Simulation summary

Mn2 Ni3 Rh3 (P-4m2) by MACE-MPA-0 (machine-learned potential) -> conventional cell volume 103.0 Å³, number of formula units Z 1
Ga1 Si1 V4 (P4/mmm) by PET-MAD-S 1.6 (machine-learned potential) -> cell volume V (6 atoms) 79.84 Å³
Co1 Ge1 Ti1 (P63mc) by MACE-MPA-0 (machine-learned potential) -> cell volume (Z = 2) 84.73 Å³, volume per atom 14.12 Å³
B1 Cu2 Ga1 Te4 (I-4) by PBEsol+D3(BJ) -> cell volume (16 atoms) 368.9 Å³
Ni1 Pt2 Te3 (C2/m) by MACE-MPA-0 (machine-learned potential) -> unit cell volume 550.9 Å³, number of atoms in the cell 24
Cu1 Mg1 O2 (I41/amd) by DFT-PBEsol -> cell volume 151.8 Å³, number of formula units Z 4
Ga1 In1 Te2 (R3m) by r2SCAN+rVV10 -> unit cell volume (hexagonal axes) 1568 Å³, number of formula units Z 9
C3 Li5 Sc2 Ti6 (R-3m) by DFT-PBEsol -> volume of the unit cell (hexagonal axes, Z = 3) 790.1 Å³
C1 Ge1 Si2 (P-4m2) by rev-vdW-DF2 -> unit cell volume 61.59 Å³, number of atoms in the cell 4
wurtzite GaAs (P63mc) by DFT-PBEsol -> unit cell volume (Z = 2) 92.06 Å³, volume per atom 23.02 Å³
NaAgCl2 (P3m1) by DFT (LDA) -> volume of the conventional unit cell 241.9 Å³, number of atoms in the cell 12
Ge4 Si3 Sn1 (P-43m) by DFT-PBEsol -> unit cell volume 184.2 Å³, number of atoms in the cell 8